Computed values

In2Zn2O5 (#160) / DFT-r2SCAN / electron effective mass mn* (density of states): 0.20 mₑ / conduction-band effective DOS at room temperature: 2.2e+18 per cm³ / energy distance from the lowest conduction band to the next: 2.00 eV / hole mass: 3.3 mₑ / mh* (DOS): 5.4 mₑ / effective DOS Nv (T = 300 K): 3.2e+20 per cm³
Gd2C3O9 (#199) / DFT-r2SCAN / electron effective mass mn* (density of states): 45 mₑ / conduction-band effective DOS at room temperature: 7.6e+21 per cm³ / energy difference from the first conduction band to the next with the same spin: 0.00 eV / opposite-spin CB edge relative to the overall CB minimum: 1.39 eV / hole mass: 15 mₑ / mh* (DOS): 14 mₑ
AsBr5Cl6 (#2) / r²SCAN+rVV10 / electron effective mass mn* (density of states): 2.5 mₑ / conduction-band effective DOS at room temperature: 9.7e+19 per cm³ / energy distance from the lowest conduction band to the next: 1.07 eV / hole mass: 7.7 mₑ / mh* (DOS): 9.2 mₑ / effective DOS Nv (T = 300 K): 7e+20 per cm³
C7H11Cl4N2Sb (C2/c) / r²SCAN+rVV10 / electron effective mass mn* (density of states): 7.5 mₑ / conduction-band effective DOS at room temperature: 5.1e+20 per cm³ / energy distance from the lowest conduction band to the next: 0.14 eV / hole mass: 4.5 mₑ / mh* (DOS): 7.2 mₑ / effective DOS Nv (T = 300 K): 4.8e+20 per cm³